CdMgTe (50% Cd)/MgTe heterojunction, pseudomorphic on MgTe(001) by HSE06 with spin–orbit coupling → conduction band offset of MgTe with respect to Cd0.5Mg0.5Te 0.544 eV, valence band offset of Cd0.5Mg0.5Te with respect to MgTe 0.373 eV, theoretical band gap of Cd0.5Mg0.5Te 2.085 eV, theoretical band gap of MgTe 3.003 eV
Sr0.5Pb0.5Zr0.5Sn0.5O3/PbHfO3 on PbHfO3(001) by a dielectric-dependent hybrid with spin–orbit coupling (remark: this method failed a lab check: barrier for electrons) → conduction band offset of PbHfO3 with respect to Sr0.5Pb0.5Zr0.5Sn0.5O3 -0.802 eV
GaAs/AlGaAs (18.75% Al) heterojunction, pseudomorphic on GaAs0.875P0.125(110) by HSE06 with spin–orbit coupling → conduction band offset of Al0.1875Ga0.8125As with respect to GaAs 0.116 eV, valence band offset of GaAs with respect to Al0.1875Ga0.8125As 0.106 eV, theoretical band gap of GaAs 1.345 eV, theoretical band gap of Al0.1875Ga0.8125As 1.567 eV
BaTiO3/PbTiO3 heterojunction, pseudomorphic on BaTiO3(001) by a dielectric-dependent hybrid with spin–orbit coupling (remark: this method failed a lab check: barrier for electrons) → conduction band offset of PbTiO3 with respect to BaTiO3 0.078 eV
Y0.5Bi0.5ScO3/Sr0.5Pb0.5Sn0.5Ti0.5O3 heterojunction, pseudomorphic on K0.5Ag0.5NbO3(001) by a dielectric-dependent hybrid with spin–orbit coupling (remark: this method failed a lab check: barrier for electrons) → conduction band offset of Sr0.5Pb0.5Sn0.5Ti0.5O3 with respect to Y0.5Bi0.5ScO3 -0.868 eV
CaZrO3/CaHfO3 on CaZrO3(001) by a dielectric-dependent hybrid with spin–orbit coupling (remark: this method failed a lab check: barrier for electrons) → conduction band offset of CaHfO3 with respect to CaZrO3 0.571 eV
AlGaN (12.5% Al)/AlGaN (50% Al) heterojunction, pseudomorphic on GaN(0001) by HSE06 with spin–orbit coupling → conduction band offset of Al0.5Ga0.5N with respect to Al0.125Ga0.875N 0.426 eV, theoretical band gap of Al0.125Ga0.875N 3.466 eV, theoretical band gap of Al0.5Ga0.5N 4.121 eV
InAlP (56.25% In)/GaAs heterojunction, pseudomorphic on GaAs(001) by HSE06 with spin–orbit coupling → conduction band offset of GaAs with respect to In0.5625Al0.4375P -0.217 eV, valence band offset of In0.5625Al0.4375P with respect to GaAs -0.682 eV, theoretical band gap of In0.5625Al0.4375P 2.20 eV, theoretical band gap of GaAs 1.30 eV
In0.3125Ga0.6875As0.4375P0.5625/In0.3125Al0.6875As0.375P0.625 heterojunction, pseudomorphic on GaAs(001) by HSE06 with spin–orbit coupling → conduction band offset of In0.3125Al0.6875As0.375P0.625 with respect to In0.3125Ga0.6875As0.4375P0.5625 0.092 eV, valence band offset of In0.3125Ga0.6875As0.4375P0.5625 with respect to In0.3125Al0.6875As0.375P0.625 0.393 eV, theoretical band gap of In0.3125Ga0.6875As0.4375P0.5625 1.542 eV, theoretical band gap of In0.3125Al0.6875As0.375P0.625 2.026 eV
Hg0.375Mg0.625S0.875Se0.125/HgMgS (31.25% Hg) heterojunction, pseudomorphic on MgS0.5Se0.5(001) by HSE06 with spin–orbit coupling → conduction band offset of Hg0.3125Mg0.6875S with respect to Hg0.375Mg0.625S0.875Se0.125 0.155 eV, valence band offset of Hg0.375Mg0.625S0.875Se0.125 with respect to Hg0.3125Mg0.6875S 0.156 eV, theoretical band gap of Hg0.375Mg0.625S0.875Se0.125 2.260 eV, theoretical band gap of Hg0.3125Mg0.6875S 2.570 eV
MgZnO (12.5% Mg)/MgZnO (25% Mg) heterojunction, pseudomorphic on Mg0.1875Zn0.8125O(0001) by HSE06 with spin–orbit coupling → conduction band offset of Mg0.25Zn0.75O with respect to Mg0.125Zn0.875O 0.184 eV, theoretical band gap of Mg0.125Zn0.875O 2.74 eV, theoretical band gap of Mg0.25Zn0.75O 3.04 eV
AlGaP (31.25% Al)/GaP heterojunction, pseudomorphic on GaP(001) by HSE06 with spin–orbit coupling → conduction band offset of GaP with respect to Al0.3125Ga0.6875P 0.182 eV, valence band offset of Al0.3125Ga0.6875P with respect to GaP -0.181 eV, theoretical band gap of Al0.3125Ga0.6875P 2.218 eV, theoretical band gap of GaP 2.218 eV
PbTiO3/LaGaO3 heterojunction, pseudomorphic on PbTiO3(001) by a dielectric-dependent hybrid with spin–orbit coupling (remark: this method failed a lab check: barrier for electrons) → conduction band offset of LaGaO3 with respect to PbTiO3 2.021 eV
Al0.0625Ga0.9375As/AlP on GaAs(001) by HSE06 with spin–orbit coupling → conduction band offset of AlP with respect to Al0.0625Ga0.9375As -0.375 eV, valence band offset of Al0.0625Ga0.9375As with respect to AlP 0.887 eV, theoretical band gap of Al0.0625Ga0.9375As 1.37 eV, theoretical band gap of AlP 1.89 eV
β-AlGaO3/β-Ga2O3 heterojunction, pseudomorphic on β-Al0.25Ga1.75O3(010) by a dielectric-dependent hybrid with spin–orbit coupling → conduction band offset of β-Ga2O3 with respect to β-AlGaO3 -1.079 eV, theoretical band gap of β-AlGaO3 6.194 eV, theoretical band gap of β-Ga2O3 5.107 eV
Si/Si0.84375Ge0.09375Sn0.0625 on Si(001) by HSE06 with spin–orbit coupling → conduction band offset of Si0.84375Ge0.09375Sn0.0625 with respect to Si 0.009 eV, valence band offset of Si with respect to Si0.84375Ge0.09375Sn0.0625 -0.339 eV, theoretical band gap of Si 1.123 eV, theoretical band gap of Si0.84375Ge0.09375Sn0.0625 0.793 eV
SiGe (50% Ge)/SiGe (18.75% Ge) heterojunction, pseudomorphic on Ge(001) by HSE06 with spin–orbit coupling → conduction band offset of Si0.8125Ge0.1875 with respect to Si0.5Ge0.5 -0.293 eV, valence band offset of Si0.5Ge0.5 with respect to Si0.8125Ge0.1875 0.138 eV, theoretical band gap of Si0.5Ge0.5 0.668 eV, theoretical band gap of Si0.8125Ge0.1875 0.513 eV
AlAs0.5625P0.4375/In0.25Al0.75As0.25P0.75 on GaAs(001) by HSE06 with spin–orbit coupling → conduction band offset of In0.25Al0.75As0.25P0.75 with respect to AlAs0.5625P0.4375 0.086 eV, valence band offset of AlAs0.5625P0.4375 with respect to In0.25Al0.75As0.25P0.75 -0.002 eV, theoretical band gap of AlAs0.5625P0.4375 1.914 eV, theoretical band gap of In0.25Al0.75As0.25P0.75 1.998 eV
β-(Al0.75In0.25)2O3/β-AlGaO3 heterojunction, pseudomorphic on β-Ga2O3(010) by a dielectric-dependent hybrid with spin–orbit coupling → conduction band offset of β-AlGaO3 with respect to β-(Al0.75In0.25)2O3 0.270 eV, theoretical band gap of β-(Al0.75In0.25)2O3 6.079 eV, theoretical band gap of β-AlGaO3 6.116 eV
InP/GaAsSb (25% Sb) heterojunction, pseudomorphic on InP(110) by HSE06 with spin–orbit coupling → conduction band offset of GaAs0.75Sb0.25 with respect to InP -0.151 eV, valence band offset of InP with respect to GaAs0.75Sb0.25 -0.733 eV, theoretical band gap of InP 1.384 eV, theoretical band gap of GaAs0.75Sb0.25 0.501 eV
Zn0.125Mg0.875S/Zn0.3125Mg0.6875S0.625Se0.375 on GaAs(001) by HSE06 with spin–orbit coupling → conduction band offset of Zn0.3125Mg0.6875S0.625Se0.375 with respect to Zn0.125Mg0.875S -0.164 eV, valence band offset of Zn0.125Mg0.875S with respect to Zn0.3125Mg0.6875S0.625Se0.375 -0.588 eV, theoretical band gap of Zn0.125Mg0.875S 4.251 eV, theoretical band gap of Zn0.3125Mg0.6875S0.625Se0.375 3.500 eV
Zn0.25Cd0.75S0.5Te0.5/AlAsSb (68.75% Sb) heterojunction, pseudomorphic on InAs(110) by HSE06 with spin–orbit coupling (remark: this method failed a lab check: barrier for electrons) → conduction band offset of AlAs0.3125Sb0.6875 with respect to Zn0.25Cd0.75S0.5Te0.5 0.809 eV
In0.125Al0.4375Ga0.4375Sb/GaSb on GaSb(001) by HSE06 with spin–orbit coupling → conduction band offset of GaSb with respect to In0.125Al0.4375Ga0.4375Sb -0.349 eV, valence band offset of In0.125Al0.4375Ga0.4375Sb with respect to GaSb -0.141 eV, theoretical band gap of In0.125Al0.4375Ga0.4375Sb 1.079 eV, theoretical band gap of GaSb 0.589 eV
SiGe (21.875% Ge)/SiSn (9.375% Sn) heterojunction, pseudomorphic on Si(001) by HSE06 with spin–orbit coupling → conduction band offset of Si0.90625Sn0.09375 with respect to Si0.78125Ge0.21875 -0.0953 eV, valence band offset of Si0.78125Ge0.21875 with respect to Si0.90625Sn0.09375 -0.168 eV, theoretical band gap of Si0.78125Ge0.21875 0.956 eV, theoretical band gap of Si0.90625Sn0.09375 0.693 eV